First-principles data

Compound  Symmetry  System  Theory  Result
C18H10Cl6N4  C2/c  -  r2SCAN+rVV10  ΔE_hull 277 meV/atom; E_coh 5.02 eV per atom; ρ 1.75 g cm⁻³
Pd2Pt2Al  I4/mmm  +2% uniaxial deformation along [100]  DFT (PBEsol)  density of electronic states g(E) within roughly 0.2 eV on either side of the Fermi level 1.008 states/eV per atom; strain energy 2.157 meV/atom; uniaxial stress (tension positive) 2.272 GPa
HfZrO  P21/c  (001) slab  r2SCAN meta-GGA  γ_surf 2.03 J/m2
Na2GdIO6  P21/c  -  r2SCAN meta-GGA  ΔE_hull 0.0 meV/atom; E_coh 4.25 eV per atom; ρ 5.50 g cm⁻³; E_form (SOC) -1.792 eV per atom
MnZnAl2  I-4m2  -  r2SCAN meta-GGA  largest sphere-integrated spin magnetisation 3.05 μB
HfMn4Al8  I4/mmm  -  r2SCAN meta-GGA  total DOS at the Fermi energy calculated with SOC 0.47 per eV per atom; cohesion energy calculated with SO coupling 3.98 eV per atom
ScPdPtAu  I-4m2  -  r2SCAN meta-GGA  imaginary part of the dielectric constant due to interband transitions at 3 eV 20; imaginary part of the dielectric constant due to interband transitions at 5 eV 8.5
Sc4AlN2S  P-6m2  -  r2SCAN meta-GGA  position of the reflectivity dip 620 nm; R at the reflectance dip 39 %